Computed values

Cs2CaCd2Te4 (space group P-1), Ba substituting for Cs, 1 in 8
functional: r2SCAN+rVV10+SOC
remark: doubtful: it includes the strain energy of another functional's geometry
energy of substitution: 0.1 eV

cubic TaBaF7 (space group Pa-3), S_F center, crystallographic site 24d, x/a = 0.05, y/b = 0.12, z/c = 0.26
functional: r2SCAN with HSE06 band edges
remark: further charges may be stable
number of unpaired electrons (q = +3): 0.00
number of unpaired electrons (q = +1): 0.00
number of unpaired electrons (q = 0): 1
number of unpaired electrons (q = -1): 0.00

hexagonal SnAuW4C2 (space group P-6m2)
functional: DFT-HSE06
calculated E_gap: 0.0 eV

InGaN2 (space group Pmc21)
functional: DFT-r2SCAN
energy spacing of the two uppermost valence bands: 0.03 eV

monoclinic Ta2FeTe6 (space group C2/m)
functional: r2SCAN+rVV10
mass density: 8.43 g/cm3
formation energy with respect to competing phases: 20 meV per atom
cohesion energy: 4.37 eV per atom
D(E_F): 0.30 per eV per atom

monoclinic Y2NBr3 (space group C2/m)
functional: DFT-PBEsol
CBM effective mass: 1.40 mₑ

tetragonal Pt7ScP2 (space group I4/mmm)
functional: DFT-r2SCAN
absorption cross section per unit volume of a small sphere in water from 400 to 700 nm: 11 μm²/μm³
absorption cross section per unit volume of a small sphere in water from 700 to 1350 nm: 4.6 μm²/μm³

monoclinic Ti2CrTe4 (space group C2/m), ++− spin pattern
functional: DFT-PBEsol
net magnetic moment μ: 0.1 μB per atom

3R-Ta2CS2
functional: r2SCAN+rVV10
interband part of Im ε(ω) at a photon energy of 0.5 eV: 56
interband part of Im ε(ω) at a photon energy of 0.75 eV: 23
interband part of Im ε(ω) at a photon energy of 1 eV: 6.6
interband part of Im ε(ω) at a photon energy of 1.25 eV: 3.2
interband part of Im ε(ω) at a photon energy of 1.5 eV: 2.6
interband part of Im ε(ω) at a photon energy of 2 eV: 2.6

monoclinic Mg3TeSe2 (space group Cc)
functional: r2SCAN+rVV10
tellurium electric field gradient (V_zz): -2.37 ×10²¹ V/m²
asymmetry parameter of the electric field gradient at Te: 0.31

tetragonal Sc2EuO4I (space group P4/mmm)
functional: DFT-PBEsol
softest optical mode frequency at q = 0 (negative if unstable): -39.44 cm^-1

trigonal Al8LaSc3 (space group P3m1)
functional: DFT-HSE06
remark: doubtful: it includes the strain energy of another functional's geometry
heat of formation: -0.5 eV per atom

monoclinic Al9Mn3Ca (space group C2/m)
functional: DFT-r2SCAN
bulk elastic modulus: 83 GPa

tetragonal Mg2SrH6 (space group P4/mmm)
functional: DFT-r2SCAN
modulus of elasticity in shear: 26 GPa
Young modulus: 65 GPa

Ba2ThPuO6 (space group C2/m)
functional: r2SCAN+U
depth of the other spin channel's band edge below the valence band maximum: 1.10 eV
spin splitting between the conduction band edges: 1.07 eV

AuZr/amorphous Al2O3
functional: r2SCAN with HSE06 band edges
remark: a learned potential made the glass; doubtful
hole barrier height: 4.54 eV

Co5PdGe3 (space group Amm2)
functional: PBEsol+DMFT
largest paramagnetic-state d-shell local moment at long times: 0.545 Bohr magnetons
largest instantaneous d-electron local moment: 1.493 Bohr magnetons
mass enhancement m*/m: 1.891

tetragonal MgBr2 (space group I-42d)
functional: DFT-r2SCAN
ε_s: 4

Tl2Cu2MnTe4 (space group C2/m)
functional: r2SCAN+rVV10
manganese electric field gradient (V_zz): 1.98 ×10²¹ V/m²
asymmetry parameter of the electric field gradient at Mn: 0.06
absolute value of eQV_zz/h at the manganese nucleus: 15.8 MHz
highest Mn NQR frequency: 4.74 MHz

MgGa2Se2S2 (space group R-3m), interstitial H, in the growth that favours it most
functional: r2SCAN+rVV10 with HSE06 band edges
defect formation energy with E_F halfway between the VBM and CBM: 1.06 eV

tetragonal InLa5Se4(110) slab (space group I4/m), thickness t = 13.7 Å
functional: r2SCAN+SOC
remark: doubtful: it includes the strain energy of another functional's geometry
specific surface energy: 0.7 J/m^2

orthorhombic Sn4Ir (space group Ccce)
functional: DFT-r2SCAN
lightness (L*): 81
redness (a*): -1
b* coordinate in CIELAB colour space: -1
C*_ab: 2

MnW2Se2S4 (space group Pc)
functional: r2SCAN+rVV10
elastic tensor component C11: 44.7 GPa
elastic tensor component C12: 10.9 GPa
elastic tensor component C13: 12.9 GPa
elastic tensor component C22: 195 GPa
elastic tensor component C23: 48.2 GPa
elastic tensor component C33: 194 GPa

monoclinic SOCl2 (space group P2_1/c)
functional: r2SCAN+rVV10
hole mass m_h at 15 degrees from [101]: 5.2 mₑ
hole mass m_h at 6 degrees from [10−1]: 22 mₑ
effective hole mass parallel to b: 24 mₑ

monoclinic Au3Ra4 (space group C2/m)
functional: DFT-r2SCAN
bulk resistivity times mean free path along the axis where the product is largest: 46.2 ×10⁻¹⁶ Ω m²

monoclinic Al5GaTi6 (space group P2/m)
functional: DFT-r2SCAN
mass density: 4.25 g/cm3

tetragonal SrRb2I2Cl2 (space group I4/mmm)
functional: r2SCAN+rVV10
rubidium electric field gradient (V_zz): -0.56 ×10²¹ V/m²
asymmetry parameter of the electric field gradient at Rb: 0.00
absolute value of eQV_zz/h at the rubidium nucleus: 1.81 MHz
highest Rb NQR frequency: 0.904 MHz
strontium electric field gradient (V_zz): 3.36 ×10²¹ V/m²
asymmetry parameter of the electric field gradient at Sr: 0.00

rhombohedral Mg3Si9B36C (space group R3m)
functional: HSE06 + SOC
intrinsic Seebeck coefficient at 900 K with DOS scattering: -793 uV/K

orthorhombic Ni5Mg6 (space group Immm)
functional: DFT-r2SCAN
absorption cross section per unit volume of a small sphere in water from 400 to 700 nm: 20 μm²/μm³
absorption cross section per unit volume of a small sphere in water from 700 to 1350 nm: 4.7 μm²/μm³

monoclinic Pd3Co7Fe2 (space group Cm)
functional: BEEF-vdW
remark: doubtful: it includes the strain energy of another functional's geometry
heat of formation: 0.1 eV per atom

monoclinic WTa4Sc7NaC9F6 (space group Cm)
functional: DFT-r2SCAN
mass density: 6.80 g/cm3
formation energy with respect to competing phases: 4 meV per atom
cohesion energy: 6.88 eV per atom
D(E_F): 0.06 per eV per atom

amorphous Ta0.9Sn0.1O2.45/GaN
functional: r2SCAN with hybrid band edges
remark: a learned potential made the glass
barrier height for holes going from GaN to Ta0.9Sn0.1O2.45: 1.259 eV